r2SCAN gives Mg3Pd3Ga2 [Cmcm, no. 63] a convex hull distance ΔE_hull of 50 meV atom⁻¹, a cohesive energy of 3.47 eV per atom, a DOS at EF of 0.31 per eV per atom, a band-structure Sommerfeld coefficient γ_band of 5.76 mJ/(mol K²) and a crystallographic density Dx of 6.48 g/cm³. r2SCAN predicts that InGa3 [Cmcm, no. 63] has a convex hull distance ΔE_hull of 75 meV atom⁻¹, a cohesive energy of 2.65 eV per atom, a DOS at EF of 0.34 per eV per atom, a band-structure Sommerfeld coefficient γ_band of 3.24 mJ/(mol K²) and a crystallographic density Dx of 6.60 g/cm³. r2SCAN predicts that CuNi5Se8 [F-43m, no. 216] has a convex hull distance ΔE_hull of 4 meV atom⁻¹, a cohesive energy of 3.73 eV per atom, a DOS at EF of 0.51 per eV per atom, a band-structure Sommerfeld coefficient γ_band of 16.8 mJ/(mol K²) and a crystallographic density Dx of 6.53 g/cm³. r2SCAN+U predicts that KV(SO4)2 [R-3, no. 148] has a CV at 50 K of 40 J/(mol K), a CV at 100 K of 91 J/(mol K), a CV at 200 K of 155 J/(mol K), a CV at 298 K of 196 J/(mol K), a CV at 600 K of 257 J/(mol K) and a CV at 1000 K of 282 J/(mol K).